According to r2SCAN+U, Ca3MgSi2O8 (Pmc21) has a shear modulus of 54 GPa and a Young's modulus of 137 GPa.

According to r2SCAN, ScRh$_2$Sn$_2$ (Pmmn, No. 59) has a shear modulus of 57.2 GPa, a Young's modulus of 150 GPa, a Poisson ratio of 0.31, a density of 8.48 g/cm³, a hydrostatic bulk modulus of 131 GPa and a universal anisotropy index of 0.12.

At the r2SCAN level, Tb$_2$Rh$_3$Sn$_5$ (Cmc2$_1$, No. 36) shows a shear modulus of 45.5 GPa, a Young's modulus of 120 GPa, a Poisson ratio of 0.32, a density of 9.64 g/cm³, a hydrostatic bulk modulus of 110 GPa and a universal anisotropy index of 0.15.

At the r2SCAN level, YCr$_2$Al$_{20}$ (Fd-3m, No. 227) shows a shear modulus of 57.6 GPa, a Young's modulus of 143 GPa, a Poisson ratio of 0.24, a density of 3.29 g/cm³, a hydrostatic bulk modulus of 93.7 GPa and a universal anisotropy index of 0.00.

At the r2SCAN+rVV10 level, HgCd$_2$ZnSe$_4$ (Pmn2$_1$, No. 31) shows a shear modulus of 16 GPa and a Young's modulus of 45 GPa.

According to r2SCAN, Sr2Cu3Ga2 (C2/m) has a shear modulus of 18.5 GPa, a Young's modulus of 50.1 GPa, a Poisson ratio of 0.35, a density of 5.71 g/cm³, a hydrostatic bulk modulus of 55.3 GPa and a universal anisotropy index of 5.1.

According to r2SCAN, HfMnNiAl$_5$ (I4mm, No. 107) has a shear modulus of 68.9 GPa, a Young's modulus of 173 GPa, a Poisson ratio of 0.25, a density of 5.98 g/cm³, a hydrostatic bulk modulus of 117 GPa and a universal anisotropy index of 0.70.

According to r2SCAN, AuGa$_2$ (Fm-3m, No. 225) has a shear modulus of 19.0 GPa, a Young's modulus of 53.1 GPa, a Poisson ratio of 0.40, a density of 9.85 g/cm³, a hydrostatic bulk modulus of 88.5 GPa and a universal anisotropy index of 0.64.